Simulation summary

Task: estimate the DD-RSH-CAM result for Ir replacing Al (Ir_Al) in chalcopyrite silver thioaluminate (1 in 8) (remark: doubtful).
Answer: calculated maximum gap around the Fermi energy 0.992 eV
Experimentally, undoped AgAlS2 (chalcopyrite, I-42d) has a band gap of 3.13 eV.

Task: estimate the HSE06+D3(BJ) result for Bi replacing Te (Bi_Te) in WMoSe₃Te (space group P3̄m1, No. 164) (1 in 8) (remark: doubtful: a hybrid seldom loses a moment, so this one has probably kept a false state from its start).
Answer: calculated maximum gap around the Fermi energy 1.024 eV, calculated energy gap between occupied and unoccupied states 0.000 eV, net magnetic moment of the simulation cell (spin only) 0.000 μB and largest on-site spin moment 0.000 μB

Task: estimate the HSE06+D3(BJ) result for Li replacing Ag (Li_Ag) in AgNCO (space group P2₁/m, No. 11) (1 in 8).
Answer: calculated maximum gap around the Fermi energy 4.533 eV and calculated energy gap between occupied and unoccupied states 4.533 eV